Computed values

Compound & Space group & Method & Remark & Result \\
\hline
TiVO4 & Cmmm & DFT (LDA) & - & magnetic moment 1.00 μB per formula unit \\
Li$_2$CO$_3$·H$_2$O & C2/c & HSE06+D3 & - & net moment per formula unit 0.00 μB \\
neodymium silver selenide Nd$_5$AgSe$_8$ & I$\bar{4}$ & DFT (r2SCAN) & 4f moments left out & net magnetic moment 0.00 μB/formula unit \\
SbAsSe$_3$ & Pnma & r2SCAN+D4 & - & net magnetic moment per f.u. 0.00 μB \\
calcium vanadium oxide Ca$_5$VO$_6$ & C2/m & r2SCAN+D3(BJ) & not the ground state & total magnetic moment 3.0 μB per formula unit \\
Mg$_2$PdGa$_3$ intermetallic & Cm & DFT (r2SCAN) & - & total magnetic moment per formula unit 0.00 μB \\
barium cobalt oxide Ba$_5$Co$_5$O$_{14}$ & P$\bar{3}$m1 & r2SCAN+U & the magnetic order is undecided & magnetic moment per formula unit 11.00 μB \\
YbMg$_2$Bi$_2$ intermetallic & P$\bar{3}$m1 & r2SCAN+rVV10 & - & net magnetic moment per f.u. 0.00 μB \\
rocksalt barium telluride & Fm$\bar{3}$m & r2SCANh & - & total spin moment 0.00 μB per formula unit \\
chromium iron cobalt silicide CrFeCoSi & F$\bar{4}$3m & DFT (PBEsol) & doubtful & net moment 2.62 μB/formula unit \\
EuB$_6$ (europium hexaboride) & Pm$\bar{3}$m & DFT (PBEsol) & - & magnetic moment 6.77 μB/formula unit \\
GdLuO$_2$Te & Cmce & DFT (r2SCAN) & - & magnetic moment per formula unit 0.00 μB \\
lead titanium oxide Pb$_3$TiO$_4$ & Pm & r2SCAN+U+rVV10 & - & net moment per formula unit 0.00 μB \\
cesium potassium silver arsenide CsK$_2$Ag$_3$As$_2$ & R$\bar{3}$m & DFT (r2SCAN) & - & magnetic moment 0.00 μB per formula unit \\
Bi$_3$Fe$_5$O$_{12}$ (bismuth iron garnet) & R3c & r2SCAN+U & - & total spin moment per formula unit 0.00 μB \\
zinc aluminum telluride Zn$_3$Al$_2$Te$_6$ & R3 & r2SCAN+rVV10 & - & total magnetic moment 0.00 μB per formula unit \\